DFT results

DFT-r2SCAN gives Na2GeTeO6 in P-31c, trigonal a shear modulus of elasticity of 49.3 GPa, a Young's modulus (Y) of 126 GPa, a Poisson's ratio (μ) of 0.28, a calculated density of 4.75 g/cm³, a bulk modulus under hydrostatic loading of 84.7 GPa and a universal anisotropy index A^U of 1.6.
r2SCAN+rVV10 gives Mg2PdAgGeSb in I2_12_12_1, orthorhombic a magnetization M of 0.00 μB/atom.
HSE06 with r2SCAN's spin-orbit shift predicts that monolayer PtTeS stacked on monolayer MoxW1−xSe2 (x = 0.75) has a theoretical band gap of the bottom layer of 1.776 eV and a theoretical band gap of the top layer of 1.230 eV.
r2SCAN+rVV10 predicts that BaBiInS4 in Pnma, orthorhombic has a calculated density of 5.55 g/cm³, an energy relative to competing phases of 15 meV/atom and an atomisation energy per atom of 4.01 eV/atom.